1. TiNi4Pt3 (I4/mmm): DFT-r2SCAN Ti 3d partial density of states at the Fermi level per eV per Ti atom 0.19, Ni 3d partial density of states at the Fermi level per eV per Ni atom 0.77, Pt 5d partial density of states at the Fermi level per eV per Pt atom 0.48